K2GeAs2 (P-4m2, no. 115) by r²SCAN+rVV10 => volume of the unit cell (5 atoms) 135.9 Å³, volume per atom 27.18 Å³
Sc3IrAg2 (Cmmm, no. 65) by DFT (r2SCAN) => volume of the unit cell 449.5 Å³, number of atoms in the cell 24
Bi3SbSeTe5 (Pm, no. 6) by HSE06+D3 => volume of the unit cell 330.3 Å³, number of formula units Z 1
BaIr2B2 (I4/mmm, no. 139) by MS-PBEl => volume of the unit cell 176.7 Å³, number of atoms in the cell 10
KCuC2 (P4/mmm, no. 123) by r²SCAN+D3(BJ) => volume of the unit cell (4 atoms) 86.82 Å³
CaRuSi (P4/nmm) by r²SCAN+rVV10 => volume of the unit cell 118.6 Å³, number of formula units Z 2, volume per atom 19.77 Å³
AlSi4C4N (R3m, no. 160) by r²SCAN+rVV10 => volume of the unit cell (hexagonal axes, Z = 3) 310.2 Å³
BaCaTi2O6 (P4/mmm, no. 123) by SevenNet-0 (machine-learned potential) => volume of the unit cell 124.4 Å³, number of atoms in the cell 10
Hf6Ta19C21N6 (P-31m, no. 162) by DFT (r2SCAN) => volume of the unit cell (52 atoms) 601.6 Å³
PSe2 (P21) by r²SCAN+rVV10 => volume of the unit cell 604.3 Å³, number of formula units Z 8, volume per atom 25.18 Å³
MoRh2Co (Pmm2) by DFT (PBEsol) => volume of the unit cell (Z = 2) 104.1 Å³, volume per atom 13.01 Å³
Y3BSe2 (Fddd, no. 70) by DFT (r2SCAN) => volume of the unit cell (Z = 16) 2181 Å³, volume per atom 22.72 Å³
HfSn4S8Se2 (C2/m, no. 12) by PET-OMat-S+D3(BJ) (machine-learned potential) => volume of the unit cell 695.9 Å³, number of atoms in the cell 30
MgGeP2O8 (C2/m, no. 12) by DFT (r2SCAN) => volume of the unit cell 251.0 Å³, number of atoms in the cell 24
K3CdCl5 (I4/mcm, no. 140) by r²SCAN+rVV10 => volume of the unit cell 1003 Å³, number of atoms in the cell 36
Lu4Zr3O12 (P-1, no. 2) by DFT (r2SCAN) => volume of the unit cell (19 atoms) 241.9 Å³
Ca2SnO4 (Fddd, no. 70) by MACE-MPA-0 (machine-learned potential) => volume of the unit cell 890.5 Å³, number of atoms in the cell 56
ZrReSi (I4/mmm) by DFT (PBE) => volume of the unit cell 207.0 Å³, number of atoms in the cell 12
CdHgSSe (P3m1) by DFT (r2SCAN) => volume of the unit cell 110.1 Å³, number of formula units Z 1, volume per atom 27.52 Å³
Mg2CoCu3 (R-3m, no. 166) by PET-OMat-S (machine-learned potential) => volume of the unit cell (hexagonal axes, 18 atoms) 252.2 Å³
Be9Sb2SiTe8 (Pmm2, no. 25) by r²SCAN+rVV10 => volume of the unit cell 457.4 Å³, number of atoms in the cell 20
CaZnGe2 (R-3m) by DFT (PBEsol) => volume of the unit cell (hexagonal axes, 12 atoms) 247.3 Å³
Li2InBS4 (Pc) by hybrid DFT (HSE06) => volume of the unit cell 300.5 Å³, number of formula units Z 2
scheelite-type SrMoO4 (I4_1/a, no. 88) by DFT (r2SCAN) => volume of the unit cell 352.1 Å³, number of formula units Z 4, volume per atom 14.67 Å³
Ti3Ir2ZnGa2Al (Amm2, no. 38) by DFT (r2SCAN) => volume of the unit cell (Z = 2) 270.7 Å³, volume per atom 15.04 Å³
In3AlSb2Te6 (C2/m, no. 12) by GAM (remark: doubtful: it relaxed to a cell whose proportions differ from the given one's by over 8%) => volume of the unit cell (24 atoms) 852.7 Å³
Li4BiS2Cl3 (R-3m, no. 166) by r²SCAN+D4 => volume of the unit cell (hexagonal axes, Z = 6) 1130 Å³
CdTlAs3O6 (R3, no. 146) by vdW-DF => volume of the unit cell (hexagonal axes) 667.0 Å³, number of atoms in the cell 33
HfTaVC2 (R3m, no. 160) by DFT (PBEsol) => volume of the unit cell (hexagonal axes, Z = 3) 183.5 Å³
LaOH (P4/nmm, no. 129) by DFT (PBE) => volume of the unit cell (Z = 8) 375.2 Å³
Ti3S5Se (R3) by r²SCAN+D3(BJ) => volume of the unit cell (hexagonal axes) 528.0 Å³, number of atoms in the cell 27
CdZnSnO4 (P2/m, no. 10) by DFT (PBEsol) => volume of the unit cell (Z = 2) 168.0 Å³